Calculated properties

At the r²SCAN level, Hf₆RuTe₂ (hafnium ruthenium telluride) (space group P6̄2m) shows a Hf-5d N(EF) per eV per Hf atom of 0.60, a Ru-4d N(EF) per eV per Ru atom of 0.39, a Te-5s N(EF) per eV per Te atom of 0.010 and a Te-5p N(EF) per eV per Te atom of 0.039.
At the r²SCAN level, intermetallic ScMgPdGa (space group F4̄3m) shows a DOS(EF) of 0.51 per eV per atom.
According to r²SCAN, hexagonal MnNiGe has a bulk elastic modulus of 138 GPa.
According to r²SCAN, the Be/InGaP₂(110) contact has an interfacial energy of 1.60 J m⁻².
At the r2SCAN+rVV10 level, a Cu₃Ge(001) (Pmmn)/TeO₂(101) (P4₁2₁2) junction (remark: this method failed a lab check: work of separation) shows an interface separation energy of 0.626 J m⁻².
According to r²SCAN, WCrB₂ (tungsten chromium boride) (space group I4̄m2) has a computed SOC-corrected band gap of 0.00 eV.
According to r²SCAN, Y₂Sc₂CBi₂ (space group I4/mmm) has a G of 42.3 GPa, a Young modulus of 107 GPa, a Poisson's coefficient ν of 0.26, a calculated density of 7.02 g/cc, a B of 74.8 GPa and an elastic anisotropy index Aᵁ of 1.4.
At the r²SCAN level, intermetallic Cu₃Zn₅Al₃ (space group R3m) shows a transport spin polarization (negative if minority spins dominate) of 0.00 %, a lowest intraband plasma frequency over all polarization directions of 5.21 eV, a maximum directional plasma frequency ωp,max of 5.91 eV, a ρλ product of 15.3 10⁻¹⁶ Ω m², a ρ × λ (best axis) of 13.2 10⁻¹⁶ Ω m² and a ρλ figure of merit along the least favorable axis of 22.2 10⁻¹⁶ Ω m².